DFT results

| Formula | Space group | Functional | Remark | Result |
|---|---|---|---|---|
| Bi$_{4}$Ti$_{3}$O$_{12}$ (BIT) | I-43d, cubic | DFT-r2SCAN | - | unit cell volume (76 atoms) 1256 Å³ |
| AgCrCl$_{6}$ | C2/m, monoclinic | r2SCAN+U+rVV10 | - | unit cell volume (16 atoms) 367.0 Å³; volume per atom 22.94 Å³ |
| In$_{2}$AlGaO$_{6}$ | Cm, monoclinic | DFT-PBEsol | - | unit cell volume 242.3 Å³; number of formula units Z 2 |
| CuPdCo2O4 | P2/m | SevenNet-l3i5 (machine-learned potential) | - | unit cell volume 91.12 Å³; number of atoms in the cell 8 |
| Hf$_{2}$SnN | R3m, rhombohedral | DFT-r2SCAN | - | unit cell volume (hexagonal axes, 12 atoms) 199.3 Å³ |
| Sc$_{2}$RuIr | Fm-3m, cubic | r2SCAN+rVV10 | - | unit cell volume 259.4 Å³; number of atoms in the cell 16 |
| B2 MgSc | Pm-3m | SevenNet-0 (machine-learned potential) | - | unit cell volume 46.70 Å³; number of formula units Z 1 |
| CeP$_{5}$ | P2$_{1}$/m, monoclinic | BEEF-vdW | doubtful | unit cell volume (Z = 2) 245.1 Å³ |
| Hf$_{2}$IrN$_{2}$ | I4/mmm, tetragonal | DFT-r2SCAN | - | unit cell volume (10 atoms) 123.3 Å³ |
| Mg$_{3}$TiRh$_{4}$ | P4/mmm, tetragonal | DFT-PBEsol | - | unit cell volume (8 atoms) 115.5 Å³ |
| TiWO$_{5}$ | I4mm, tetragonal | LDA+U | - | unit cell volume 243.0 Å³; number of atoms in the cell 14; volume per atom 17.36 Å³ |
| NaBa$_{2}$Sr$_{2}$SiS$_{4}$ | I-4, tetragonal | DFT-r2SCAN | - | unit cell volume 2346 Å³; number of atoms in the cell 80 |
| CsCl-type YAu | - | r2SCAN+D4 | - | unit cell volume 45.64 Å³; number of atoms in the cell 2; volume per atom 22.82 Å³ |
| WZr$_{2}$Mo$_{2}$C$_{5}$ | R3m, rhombohedral | DFT-PBEsol | - | unit cell volume (hexagonal axes) 333.3 Å³; number of atoms in the cell 30 |
| ScZrPtGa | Amm2, orthorhombic | DFT-r2SCAN | - | unit cell volume 152.3 Å³; number of formula units Z 2 |
| TiAl (titanium monoaluminide) | R-3m, rhombohedral | DFT-PBEsol | - | unit cell volume (hexagonal axes) 97.83 Å³; number of formula units Z 3 |